Calculated properties

Q: What does r2SCAN+rVV10 give for InSrCs2Sb2 (#72)?
A: The visible light transmittance of a 10 nm film is 48 %, the width of the photon-energy range with hyperbolic dispersion is 0.40 eV and the avg. Im ε_inter for λ from 800 to 2500 nm is 3.6.

Task: estimate the r2SCAN+rVV10 result for AgLa4Se2S (#10).
Answer: visible light transmittance of a 10 nm film 70 %, width of the photon-energy range with hyperbolic dispersion 0.00 eV and avg. Im ε_inter for λ from 800 to 2500 nm 26

Q: What does DFT (r2SCAN) give for RhSr2 (#225)?
A: The visible light transmittance of a 10 nm film is 36 % and the avg. Im ε_inter for λ from 800 to 2500 nm is 9.7.